compound & space group & method & cell volume [Å³] & number of atoms in the cell \\
\hline
CsRbLi2Hg2Te4 & Cmm2 & AM05 & 677.1 & 20 \\